DFT results

Cu2ZnGeTe4 (space group I-4), Gd on Cu's site, site 2c at 0 0.5 0.25, in the growth that favours it most by r²SCAN+rVV10 with HSE06 band edges (remark: further charges may be stable) => formation energy at the VBM for charge state +2 1.94 eV, formation energy at the VBM for charge state 0 2.18 eV
Ga4TiO8 (space group C2/m, no. 12), Ga vacancy, 4i site at (0.46, 0, 0.29), under the growth conditions most favorable for the defect by r²SCAN with HSE06 band edges => formation energy at the VBM for charge state +3 1.85 eV, formation energy at the VBM for charge state +2 2.65 eV, formation energy at the VBM for charge state -2 7.94 eV, formation energy at the VBM for charge state -3 9.46 eV
BaMo4O8(PO4)2 (space group I-42m, no. 121), Ta atom occupying a Mo lattice site, defect formation energy minimized over growth conditions by r²SCAN with HSE06 band edges => formation energy at the VBM for charge state +1 0.33 eV, formation energy at the VBM for charge state 0 1.28 eV, formation energy at the VBM for charge state -1 3.89 eV
Ba4O3 (space group P-43m), F on O's site, in the growth that favours it most by r²SCAN+rVV10 with HSE06 band edges => formation energy at the VBM for charge state -1 0.64 eV
chalcopyrite BeSnAs2, Al atom occupying a Be lattice site, defect formation energy minimized over growth conditions by r²SCAN with HSE06 band edges => formation energy at the VBM for charge state +1 -0.30 eV, formation energy at the VBM for charge state 0 1.01 eV
3R-silver gallate, O interstitial, equilibrated with the crystal's decomposition phases by r²SCAN with HSE06 band edges => formation energy at the VBM for charge state 0 3.16 eV, formation energy at the VBM for charge state -1 5.04 eV, formation energy at the VBM for charge state -2 7.15 eV
In2AlAs3 (space group I-4m2, no. 119), Sn atom occupying an In lattice site, defect formation energy minimized over growth conditions by r²SCAN+rVV10 with HSE06 band edges => formation energy at the VBM for charge state +1 -0.56 eV, formation energy at the VBM for charge state 0 0.56 eV
La2OSeF2 (space group R-3m), F vacancy, site 6c at 0 0 0.35, in the growth that favours it most by r²SCAN with HSE06 band edges => formation energy at the VBM for charge state +1 -2.29 eV
DyPtSb (space group F-43m, no. 216), As atom occupying a Sb lattice site, defect formation energy minimized over growth conditions by r²SCAN with HSE06 band edges => formation energy at the VBM for charge state 0 0.40 eV
4H-carborundum (space group P6_3mc, no. 186), Fe interstitial defect, defect formation energy minimized over growth conditions by r²SCAN with HSE06 band edges => formation energy at the VBM for charge state +2 2.66 eV, formation energy at the VBM for charge state +1 3.98 eV, formation energy at the VBM for charge state 0 5.68 eV, formation energy at the VBM for charge state -1 8.13 eV, formation energy at the VBM for charge state -2 10.88 eV
YCuTe2 (space group P3m1, no. 156), F atom occupying a Te lattice site, 1b site (1/3, 2/3, 0.75), under the growth conditions most favorable for the defect by r²SCAN+rVV10 with HSE06 band edges => formation energy at the VBM for charge state +1 1.39 eV, formation energy at the VBM for charge state 0 2.49 eV, formation energy at the VBM for charge state -1 3.80 eV
15R-zinc monosulfide, S-on-Zn antisite defect, at (0, 0, 0) on Wyckoff site 3a, growth optimized to form this defect by r²SCAN with HSE06 band edges => formation energy at the VBM for charge state +2 1.57 eV, formation energy at the VBM for charge state +1 1.68 eV, formation energy at the VBM for charge state 0 2.40 eV, formation energy at the VBM for charge state -1 4.40 eV, formation energy at the VBM for charge state -2 6.45 eV